Calculated properties

We ran DFT-r2SCAN on Ag$_3$Sn [Cmcm] and found that its mean Bader charge (Ag) is -0.08 e and its mean Bader charge (Sn) is 0.25 e.
We ran r²SCAN+U on Cu$_3$SnF$_8$ [C222] and found that its mean Bader charge (Cu) is 1.03 e, its mean Bader charge (Sn) is 2.81 e and its mean Bader charge (F) is -0.74 e.
We ran DFT-r2SCAN on CeNa3F7 [Cm] and found that its mean Bader charge (Na) is 0.91 e, its mean Bader charge (Ce) is 2.64 e and its mean Bader charge (F) is -0.77 e.
We ran DFT-r2SCAN on Sc$_3$PdIn$_3$Ge$_2$ [P$\bar{6}$2m] and found that its mean Bader charge (Sc) is 1.50 e, its mean Bader charge (Pd) is -1.29 e, its mean Bader charge (In) is -0.07 e and its mean Bader charge (Ge) is -1.51 e.
We ran DFT-r2SCAN on K$_2$TiO$_2$Se [C2/c] and found that its mean Bader charge (K) is 0.82 e, its mean Bader charge (Ti) is 2.13 e, its mean Bader charge (O) is -1.25 e and its mean Bader charge (Se) is -1.27 e.
We ran DFT-r2SCAN on ScZr2Ru [Immm] and found that its mean Bader charge (Sc) is 1.42 e, its mean Bader charge (Zr) is 0.47 e and its mean Bader charge (Ru) is -2.35 e.
When MgPdTeO$_6$ [P$\bar{3}$1c] is calculated with DFT-r2SCAN, the mean Bader charge (Mg) is 1.79 e, the mean Bader charge (Pd) is 1.53 e, the mean Bader charge (Te) is 3.41 e and the mean Bader charge (O) is -1.12 e.
When Y4PdTeSe2 [P2/m] is calculated with r²SCAN+rVV10, the mean Bader charge (Y) is 1.70 e, the mean Bader charge (Pd) is -2.11 e, the mean Bader charge (Te) is -1.52 e and the mean Bader charge (Se) is -1.59 e.
When C$_5$H$_7$N$_3$O$_2$S [P2$_1$/c] is calculated with r²SCAN+rVV10, the mean Bader charge (C) is 0.77 e, the mean Bader charge (H) is 0.24 e, the mean Bader charge (O) is -1.25 e, the mean Bader charge (N) is -1.00 e and the mean Bader charge (S) is -0.01 e.
When CaIrZnSn [C2/m] is calculated with DFT-r2SCAN, the mean Bader charge (Ca) is 1.40 e, the mean Bader charge (Ir) is -1.60 e, the mean Bader charge (Zn) is 0.04 e and the mean Bader charge (Sn) is 0.15 e.
We ran r²SCAN+rVV10 on IrSbXeF$_{12}$ [Cc] and found that its mean Bader charge (Ir) is 2.51 e, its mean Bader charge (Sb) is 3.39 e, its mean Bader charge (Xe) is 1.30 e and its mean Bader charge (F) is -0.60 e.
When Zr$_5$Fe$_4$Co [P4/mmm] is calculated with DFT-r2SCAN, the mean Bader charge (Zr) is 1.25 e, the mean Bader charge (Fe) is -1.25 e and the mean Bader charge (Co) is -1.24 e.
When Cu$_3$Zn$_2$Al [Cmmm] is calculated with DFT-r2SCAN, the mean Bader charge (Cu) is -0.60 e, the mean Bader charge (Zn) is 0.15 e and the mean Bader charge (Al) is 1.51 e.
We ran r²SCAN+rVV10 on Ba$_2$UTiS$_6$ [C2/m] and found that its mean Bader charge (Ba) is 1.54 e, its mean Bader charge (U) is 2.10 e, its mean Bader charge (Ti) is 1.81 e and its mean Bader charge (S) is -1.16 e.
We ran DFT-r2SCAN on LaAu$_2$InAl [P4/nmm] and found that its mean Bader charge (La) is 1.64 e, its mean Bader charge (Au) is -1.78 e, its mean Bader charge (In) is 0.24 e and its mean Bader charge (Al) is 1.68 e.
When Ca3Zn [Pnma] is calculated with DFT-r2SCAN, the mean Bader charge (Ca) is 1.07 e and the mean Bader charge (Zn) is -3.22 e.
We ran DFT-r2SCAN on Sn$_2$ClF$_3$ [P2$_1$3] and found that its mean Bader charge (Sn) is 1.56 e, its mean Bader charge (Cl) is -0.74 e and its mean Bader charge (F) is -0.79 e.
When EuMgRh [P$\bar{6}$2m] is calculated with DFT-r2SCAN, the mean Bader charge (Eu) is 1.15 e, the mean Bader charge (Mg) is 1.36 e and the mean Bader charge (Rh) is -2.51 e.
When Co$_6$Zn$_5$Ge [P2/m] is calculated with DFT-r2SCAN, the mean Bader charge (Co) is -0.04 e, the mean Bader charge (Zn) is 0.10 e and the mean Bader charge (Ge) is -0.25 e.
We ran DFT-r2SCAN on TaRuPtCu [F$\bar{4}$3m] and found that its mean Bader charge (Ta) is 1.60 e, its mean Bader charge (Ru) is -0.54 e, its mean Bader charge (Pt) is -1.19 e and its mean Bader charge (Cu) is 0.13 e.
We ran r²SCAN+U on Ag$_2$Pu$_2$O$_7$ [C2/m] and found that its mean Bader charge (Ag) is 0.80 e, its mean Bader charge (Pu) is 2.65 e and its mean Bader charge (O) is -0.99 e.
When Ba$_2$IrBiN [P4/mmm] is calculated with r²SCAN+rVV10, the mean Bader charge (Ba) is 1.30 e, the mean Bader charge (Ir) is -0.14 e, the mean Bader charge (Bi) is -1.22 e and the mean Bader charge (N) is -1.23 e.
When V$_8$Al$_4$CN$_3$ [P$\bar{3}$m1] is calculated with DFT-r2SCAN, the mean Bader charge (V) is 0.96 e, the mean Bader charge (Al) is -0.21 e, the mean Bader charge (C) is -1.75 e and the mean Bader charge (N) is -1.70 e.
When LaY$_3$Au$_4$ [R$\bar{3}$m] is calculated with DFT-r2SCAN, the mean Bader charge (La) is 1.47 e, the mean Bader charge (Y) is 1.73 e and the mean Bader charge (Au) is -1.67 e.
When Ra$_2$NiPoO$_6$ [R$\bar{3}$m] is calculated with r²SCAN+U, the mean Bader charge (Ra) is 1.66 e, the mean Bader charge (Ni) is 1.33 e, the mean Bader charge (Po) is 2.91 e and the mean Bader charge (O) is -1.26 e.
When YMg$_4$Ag$_2$ [Cmmm] is calculated with DFT-r2SCAN, the mean Bader charge (Y) is 1.71 e, the mean Bader charge (Mg) is 0.85 e and the mean Bader charge (Ag) is -2.55 e.
When ScNbNi$_2$Sn$_2$ [R3m] is calculated with DFT-r2SCAN, the mean Bader charge (Sc) is 1.54 e, the mean Bader charge (Nb) is 1.16 e, the mean Bader charge (Ni) is -1.06 e and the mean Bader charge (Sn) is -0.29 e.
We ran DFT-r2SCAN on Zr$_6$In$_2$H [Fm$\bar{3}$m] and found that its mean Bader charge (Zr) is 0.62 e, its mean Bader charge (In) is -1.47 e and its mean Bader charge (H) is -0.81 e.
We ran r²SCAN+rVV10 on C10H10Cl2CoN2O2 [C2/c] and found that its mean Bader charge (N) is -1.37 e, its mean Bader charge (H) is 0.19 e, its mean Bader charge (Co) is 1.27 e, its mean Bader charge (C) is 0.35 e, its mean Bader charge (O) is -1.24 e and its mean Bader charge (Cl) is -0.71 e.
When FeNiAs$_6$ [C2/m] is calculated with DFT-r2SCAN, the mean Bader charge (Fe) is 0.25 e, the mean Bader charge (Ni) is 0.09 e and the mean Bader charge (As) is -0.06 e.
When CaMgNiH4 [P213] is calculated with DFT-r2SCAN, the mean Bader charge (Ca) is 1.49 e, the mean Bader charge (Mg) is 1.62 e, the mean Bader charge (Ni) is -0.60 e and the mean Bader charge (H) is -0.63 e.
We ran DFT-r2SCAN on CaLa$_2$Al$_9$ [R$\bar{3}$m] and found that its mean Bader charge (Ca) is 1.34 e, its mean Bader charge (La) is 1.08 e and its mean Bader charge (Al) is -0.39 e.